Calculated properties

NpFeKN3 (space group P-1, No. 2)
functional: r2SCAN shifted to the HSE06 gap
theoretical absorption threshold measured from the band-gap energy: 0.00 eV
ideal solar cell efficiency η (thickness L = 0.5 μm, direct absorption): 31.2 %

CaGe2O5 (space group P-1, No. 2), substitutional La impurity at the Ca site, under the most favorable growth conditions for the defect
functional: r2SCAN with HSE06 band edges
remark: further charges may be stable
formation energy with the Fermi level at midgap: -0.45 eV

HfTiGe2O8 (space group I-4), +0.8% biaxial strain in the (001) plane
functional: PBEsol+DMFT
largest lasting magnetic moment of any d shell in the paramagnetic regime: 0.025 Bohr magnetons
largest instantaneous d-shell magnetic moment: 1.147 Bohr magnetons

AlAu3O4 (space group P-1, No. 2)
functional: hybrid DFT (HSE06)
theoretical smallest direct gap: 1.00 eV

akimotoite (MgSiO3) (space group R-3), Ni on Mg's site, in the growth that favours it most
functional: r2SCAN with HSE06 band edges
defect formation energy at the valence band maximum (q = +2): -2.60 eV
defect formation energy at the valence band maximum (q = +1): -1.46 eV
defect formation energy at the valence band maximum (q = -1): 6.12 eV
defect formation energy at the valence band maximum (q = -2): 14.12 eV

AgGe2BO6 (space group C2/c, No. 15)
functional: DFT (r2SCAN)
second-order elastic constant C46: 12.1 GPa

K2NbCl6 (space group P4/mnc)
functional: r2SCAN+rVV10 shifted to the HSE06 gap
refractive index extrapolated to infinite wavelength: 1.89
high-frequency dielectric constant: 3.56
index of refraction at 589 nm: 1.68
long-wavelength birefringence: 0.015
refractive-index anisotropy at 589 nm: 0.299
threshold energy for direct absorption of 1 per micrometer: 1.69 eV

half-Heusler TiFeTe (110), spin polarization neglected
functional: DFT (r2SCAN)
surface energy γ: 1.63 J/m²